First-principles data

1. monoclinic barium amide (Ba(NH₂)₂) (C2/m): r2SCAN energy above competing phases -83 meV/atom